First-principles data

La4RuRh in C2/c | r2SCAN | formation enthalpy -0.44 eV/atom